Calculated properties

lithium thallium lanthanum bromide (Li₂TlLaBr₆) (R3); r2SCAN+rVV10; energy offset between the first and second valence bands 0.57 eV
LaYAu2Si2 (P-3m1); r2SCAN; interband part of Im ε(ω) at a photon energy of 0.5 eV 37; interband part of Im ε(ω) at a photon energy of 0.75 eV 28; interband part of Im ε(ω) at a photon energy of 1 eV 26; interband part of Im ε(ω) at a photon energy of 1.25 eV 29; interband part of Im ε(ω) at a photon energy of 1.5 eV 24; interband part of Im ε(ω) at a photon energy of 2 eV 14
MnNi₂GeO₆ (R3); r2SCAN+U; E_hull 79 meV atom⁻¹; ρ_calc 6.01 g cm⁻³
Hf2Ni2Ir (P4/mbm); r2SCAN; average QTAIM charge of Hf 1.69 e; average QTAIM charge of Ni -0.98 e; average QTAIM charge of Ir -1.43 e
Nd₅AsTe₄ (I4/mmm); r2SCAN+rVV10; modulus of rigidity 32 GPa; Young's modulus of elasticity 82 GPa
tin carbide (Sn₇C) (Pmm2); HSE06; calculated bandgap 0.00 eV
PdGeS4 (P2/m), at 8 GPa; rVV10 (remark: doubtful: it relaxed to a cell whose proportions differ from the given one's by over 8%); min. optical phonon freq. at Γ (imag. as negative) 120.5 1/cm
Ti₂CSe (P6₃/mmc); r2SCAN; interband part of Im ε(ω) at a photon energy of 0.5 eV 58; interband part of Im ε(ω) at a photon energy of 0.75 eV 46; interband part of Im ε(ω) at a photon energy of 1 eV 37; interband part of Im ε(ω) at a photon energy of 1.25 eV 28; interband part of Im ε(ω) at a photon energy of 1.5 eV 17; interband part of Im ε(ω) at a photon energy of 2 eV 13